First-principles data

MnNi5Cu6 in Immm was studied in DFT (r2SCAN) (remark: another spin order may be lower), where its magnetic moment equals 5.95 μB per formula unit.
Within DFT (r2SCAN), rhombohedral Rb4NpPu3O8 in R-3m, rhombohedral is found to have a net magnetic moment of 0.00 μB/formula unit.
Within DFT (r2SCAN), orthorhombic Ba3Ag4Cd4 in Immm, orthorhombic is found to have a magnetic moment of 0.00 μB per formula unit.
Within r2SCAN+U, orthorhombic Mn2O3F in Imma, orthorhombic is found to have a magnetic moment of 7.00 μB/formula unit.
tetragonal Na3VO4 in I-42m, tetragonal was studied in DFT (r2SCAN), where its total magnetic moment equals 0.00 μB per formula unit.
orthorhombic Tb2Ni2Al in Immm, orthorhombic was studied in DFT (r2SCAN) (remark: 4f moments left out), where its magnetic moment equals 0.00 μB/formula unit.
orthorhombic La3ZnO in Imma, orthorhombic was studied in r2SCAN+rVV10, where its total magnetic moment equals 0.00 μB per formula unit.
Within r2SCAN+U, orthorhombic Ce2FeO5 in Pnma, orthorhombic is found to have a magnetic moment of 0.00 μB per formula unit.
tetragonal Fe7Pd in I4/mmm, tetragonal was studied in optB86b-vdW (remark: another spin order may be lower), where its magnetic moment per formula unit equals 18.68 μB.
cubic VMn in Pm-3m, cubic was studied in DFT (r2SCAN), where its magnetic moment equals 0.21 μB/formula unit.
YPt3Cu6Au3 in Imm2 was studied in DFT (r2SCAN), where its magnetic moment per formula unit equals 0.00 μB.
BaMn4FeGeAs2 in P4/mmm was studied in DFT (r2SCAN) (remark: the magnetic order is undecided), where its net magnetisation per formula unit equals 2.83 Bohr magnetons.
Within r2SCAN+rVV10, trigonal RbZnRuBr6 in P312, trigonal is found to have a net magnetisation per formula unit of 1.00 Bohr magnetons.
hexagonal BaAlGe in P-6m2, hexagonal was studied in rev-vdW-DF2, where its net magnetic moment equals 0.00 μB per formula unit.
Within r2SCAN+rVV10, BiCuTiO4 in P3 is found to have a magnetic moment of 0.00 μB per formula unit.
Within DFT-PBEsol, CoPt2Zn in P4mm (remark: another spin order may be lower) is found to have a net moment of 1.84 μB/formula unit.
Within PBE+U, tetragonal scheelite BiVO4 is found to have a net moment per formula unit of 0.00 μB.
Within DFT (r2SCAN), hexagonal VSi2N4 in P63/mmc, hexagonal (remark: the magnetic order is undecided) is found to have a net moment per formula unit of 1.00 μB.
Within DFT-PBE, Sc2Mn3Si in P63/mmc is found to have a total magnetic moment of 0.00 μB per formula unit.
LiTcO4·3H2O in P63mc was studied in r2SCAN+rVV10, where its magnetic moment equals 0.00 μB per formula unit.
Within DFT (r2SCAN), SiAs2 in P-42m is found to have a net magnetisation per formula unit of 0.00 Bohr magnetons.
orthorhombic InAl2Sb3 in Imm2, orthorhombic was studied in r2SCAN+rVV10, where its magnetic moment equals 0.00 μB per formula unit.
tetragonal MnFeSe2 in P-4m2, tetragonal was studied in HSE06+D3(BJ) (remark: other calculations of this phase find no net moment), where its net moment equals 6.96 μB/formula unit.
hexagonal La2Mn2I in P63/mmc, hexagonal was studied in DFT (r2SCAN), where its magnetic moment equals 0.00 μB/formula unit.
KMgCrF6 in Imma was studied in PBE+U (remark: another spin order may be lower), where its net magnetisation per formula unit equals 3.00 Bohr magnetons.
Within DFT (r2SCAN), hexagonal LiOsO3 in P63, hexagonal is found to have a magnetic moment of 0.00 μB/formula unit.
Within DFT-PBEsol, tetragonal CrPt6As in P4/mmm, tetragonal (remark: another spin order may be lower) is found to have a magnetic moment of 3.74 μB per formula unit.
Within DFT (r2SCAN), Li2MnS3 in C2/m is found to have a net magnetic moment of 0.00 μB/formula unit.
orthorhombic TlPbZrTaO6 in Ama2, orthorhombic was studied in hybrid DFT (HSE06), where its total magnetic moment equals 0.00 μB per formula unit.
Mn2FeAl in Imm2 was studied in DFT (r2SCAN), where its magnetic moment equals 0.00 μB/formula unit.
Within DFT-PBE, tetragonal Fe13Mn3 in P4/mmm, tetragonal (remark: another spin order may be lower) is found to have a magnetic moment of 29.85 μB/formula unit.
monoclinic CuSiS3 in C2/m, monoclinic was studied in EV93 (remark: another spin order may be lower), where its net moment per formula unit equals 0.71 μB.